Simulation summary

KLaZr2O6 (Amm2) / SCAN / cell volume V 283.1 Å³ / number of atoms in the cell 20
LiGaGe (F-43m) / DFT-PBEsol / cell volume V (Z = 4) 209.4 Å³